Crystal	Symmetry	Method	Remark	ΔE_mix vs. Pm-3m CoAl and Pm-3m IrAl [meV/atom]
intermetallic Co2IrAl3	P-3m1	LAK	doubtful: it includes the strain energy of another functional's geometry	-13.15